Compound, Space group, Theory, Remark, Result
α-sodium aluminum hexafluoride, -, MS2, -, unit cell volume 231.8 Å³; number of formula units Z 2
AgCaISe, "R-3m, No. 166", HSE06+D3, -, conventional cell volume (hexagonal axes) 710.1 Å³; number of formula units Z 6
F6LiSrZn, "P312, No. 149", MACE-MPA-0 (machine-learned potential), -, unit-cell volume (Z = 1) 127.6 Å³; volume per atom 14.18 Å³
Ag3Tl, "Fm-3m, No. 225", MACE-MPA-0 (machine-learned potential), -, cell volume V (16 atoms) 320.6 Å³; volume per atom 20.04 Å³
CsHg2Li3S4, "P3m1, No. 156", r²SCAN+rVV10, -, unit cell volume 220.5 Å³; number of formula units Z 1
BeOTe2Zn2, "P63mc, No. 186", LDA, -, cell volume 238.6 Å³; number of atoms in the cell 12; volume per atom 19.88 Å³
Co3W, "Pm-3m, No. 221", LDA, doubtful, conventional cell volume 43.74 Å³; number of atoms in the cell 4
Ga2H7Na, "R-3, No. 148", r²SCAN, -, "unit-cell volume (hexagonal axes, Z = 3) 480.9 Å³"